Computed values

According to DFT-LDA, Fe3GeAl2 (P4/mmm) (remark: another spin order may be lower) has a total spin moment of 0.81 μB/formula unit. At the r2SCAN meta-GGA level, CaZn3S4 (Pmn2_1) shows a magnetic moment per formula unit of 0.00 μB. According to r2SCAN+rVV10, KB5O7(OH)2·H2O (P2_1/c) has a M_tot of 0.00 μB per formula unit. At the r2SCAN meta-GGA level, LaThCo4 (R3m) shows a net moment of 0.00 μB/formula unit. According to r2SCAN meta-GGA, Ba2SrNb2O8 (P21/c) has a magnetic moment of 0.00 μB/formula unit. According to r2SCAN+U, MgMn3TiO8 (Cm) has a total spin moment per formula unit of 0.00 μB. According to r2SCAN meta-GGA, CuIr15O36 (P2/m) has a M_tot of 4.02 μB per formula unit. At the r2SCAN meta-GGA level, FeAl2 (Cmcm) shows a total magnetic moment of 1.6 μB per formula unit. At the r2SCAN meta-GGA level, FeCo2Pt (P4/mmm) shows a magnetic moment per formula unit of 7.2 μB. According to r2SCAN+rVV10, LiBa2AuP2 (P-6m2) has a magnetic moment per formula unit of 0.00 μB. According to PBE+U, Ba6Gd2Al4O15 (C2) (remark: another spin order may be lower) has a net magnetic moment of 14.01 μB/formula unit. According to DFT-LDA, Rh5Co7 (P3m1) (remark: another spin order may be lower) has a magnetic moment per formula unit of 13.98 μB. According to r2SCAN+U, CrReO4 (P2/c) has a magnetic moment per formula unit of 0.00 μB. At the PBEsol+SOC level, L21 Co2FeAl shows a magnetic moment of 4.94 μB per formula unit. According to r2SCAN-L, RhFe7 (Fm-3m) (remark: another spin order may be lower) has a magnetic moment per formula unit of 19.84 μB. At the r2SCAN meta-GGA level, Nb9O21(AsO4) (I-4) shows a magnetic moment of 0.00 μB per formula unit.